Simulation summary

r2SCAN+rVV10 gives Tl2IrI2Br4 [C2/m] an electron m* at 13° relative to [101] of 1.1 m₀, an electron m* at 20° relative to [101̄] of 1.9 m₀ and an electron effective mass along b of 2.4 m₀.